We ran r2SCAN on CuGaIrMg (F-43m) and found that its C11 is 159 GPa, its C12 is 147 GPa and its C44 is 87.5 GPa.
We ran rVV10 on Pd7V (I4/mmm) (remark: doubtful: it includes the strain energy of another functional's geometry) and found that its heat of formation is -0.13 eV per atom.
We ran HSE06 on Cu8NiPt (P4/m) (+1.6% biaxial strain in the (001) plane) and found that its strain energy is 2.432 meV atom⁻¹ and its mean in-plane normal stress in the tension-positive convention is 1.972 GPa.
We ran r2SCAN + SOC on holes in Cu2HgO4 (I4_1/a) (remark: The undoped crystal's own electrons and holes change the coefficient by 10 μV/K or more up to 10²⁰ per cm³ at 600 K and up to 10²¹ at 900 K, and the second set's often at heavier doping and lower temperature too. Those values, of which some even have their sign reversed, hang on the gap, and on giving electrons and holes the same relaxation time. r2SCAN usually makes a gap too narrow. HSE06 gives these bands a gap of 1.58 eV) and found that its S (900 K, doping 1e+18 cm⁻³) is -226 μV K⁻¹, its S (900 K, doping 1e+19 cm⁻³) is -212 μV K⁻¹, its S (900 K, doping 1e+20 cm⁻³) is -4 μV K⁻¹ and its S (900 K, doping 1e+21 cm⁻³) is 247 μV K⁻¹.
When orthorhombic samarium chromite is calculated with r2SCAN+D3, the heat of formation is -3.22 eV per atom.
We ran r2SCAN+rVV10 on GaK2NaP2 (Ibam) and found that its unsigned quadrupole coupling constant (QCC) of Na is 3.06 MHz, its maximum sodium nuclear quadrupole resonance (NQR) frequency is 1.57 MHz, its principal component of the electric field gradient at the gallium site is -0.094 ×10²¹ V/m², its quadrupole asymmetry parameter for gallium is 0.77, its unsigned quadrupole coupling constant (QCC) of Ga is 0.391 MHz and its maximum gallium nuclear quadrupole resonance (NQR) frequency is 0.214 MHz.
We ran r2SCAN+U on a (1 1 -1) slab of α-nickel molybdate (top layer 3 O, then Mo, from the bulk band edges) and found that its surface ionisation energy is 7.96 eV.
When BaSrNi4V4O16 (I-4c2) is calculated with r2SCAN+U, the energy separation to the next valence band of the same spin is 0.00 eV.
We ran r2SCAN on the (100) surface of Mg6GeO8 (Fm-3m) (remark: on (100), N next to Mg, H to O) and found that its dissociative chemisorption energy of NH3 with neighbouring fragments, using the run's exchange-correlation functional is -2.40 eV.
When a (1 0 0) slab of Ba2CaO6Re (I4/m) (5.9 Å film) is calculated with r2SCAN+SOC, the D(E) averaged from about 0.2 eV below to about 0.2 eV above EF is 0.487 states/eV per atom.
When Sc_Hf-W_Hf in ordered Hf0.5Zr0.5O2 (Pc) (an ordered alloy) is calculated with r2SCAN (remark: some electrons of Sc_Hf–W_Hf(-4) may be the host's own), the metastable (-3/-4) charge transition level above the VBM is 4.24 eV.
We ran r2SCAN+rVV10 on C4H12O3Si (P2_1/c) and found that its hull distance is 355 meV atom⁻¹, its cohesive energy is 4.04 eV per atom and its ρ is 1.31 g/cm3.
We ran r2SCAN on Ca2Cu3Zn (Fmmm) and found that its bare Drude plasma energy is 5.89 eV, its smallest principal value of unscreened ħω_p is 5.18 eV, its position of the lowest plasmon resonance is 7.73 eV, its plasmonic figure of merit −ε′/ε″ at 633 nm is 1.4 and its absorptance averaged over the solar spectrum in the opaque limit is 28 %.
We ran HSE06 on C19H21NO3 (P1) and found that its theoretical energy band gap is 5.04 eV.
We ran r2SCAN on CuTaF6 (R-3) and found that its C15 is -1.5 GPa.
When CCo3Ta8 (P422) is calculated with LDA, the D(E) averaged from about 0.4 eV below to about 0.4 eV above EF is 0.852 states/eV per atom.
When LaPt3S4 (Pm-3n) is calculated with r2SCAN (remark: metallic, and in good metals electrons carry most of the heat), the B/G is 3.09, the longitudinal elastic wave velocity (vl) is 4.40 km/s, the transverse elastic wave velocity vt is 2.09 km/s, the vm is 2.35 km/s, the characteristic Debye temperature Θ is 262 K and the minimal lattice thermal conductivity (k_min) is 0.67 W/(m·K).
When C_i in glassy O0.6667Ti0.3333 is calculated with HSE06 (remark: this method missed its lab check; a learned potential made the glass; only 2 of 6 sites gave a value), the standard deviation of the vertical -1 → 0 trap level above the valence band edge, taken over sites is 0.40 eV.
We ran r2SCAN+rVV10 on ZnAl2Te2Se2 (P1) (at 300 K) and found that its median mean free path of heat carriers is 110 nm, its median group speed of heat-conducting phonon modes is 2.1 km/s and its median τ of heat-carrying phonons is 46 ps.
We ran r2SCAN on TiVW4 (C2/m) and found that its magnetization M is 0.10 μB/atom.
We ran r2SCAN on F3Mg2NbO2 (Pnma) and found that its modulus of elasticity in shear is 74 GPa and its E is 185 GPa.
We ran r2SCAN on Ir4KO8 (I4/m) and found that its C_abs/V of a small sphere in water (400–700 nm) is 11 μm²/μm³ and its C_abs/V of a small sphere in water (700–1350 nm) is 6.7 μm²/μm³.
We ran r2SCAN on AlDy2Ir3 (R-3m) and found that its heat of formation is -1.02 eV per atom.
When BiSb7Te12 (C2/m) is calculated with r2SCAN + SOC (remark: The undoped crystal's own electrons and holes change the coefficient by 10 μV/K or more up to 10¹⁸ per cm³ at 300 K, up to 10¹⁹ at 600 K and up to 10²⁰ at 900 K, and the second set's often at heavier doping and lower temperature too. Those values hang on the gap, and on giving electrons and holes the same relaxation time. r2SCAN usually makes a gap too narrow. In the DFT code and without spin-orbit coupling, HSE06 gives these bands a gap of 0.48 eV), the thermopower S (undoped, T = 300 K) is 55 μV K⁻¹, the thermopower S (undoped, T = 600 K) is 52 μV K⁻¹ and the thermopower S (undoped, T = 900 K) is 46 μV K⁻¹.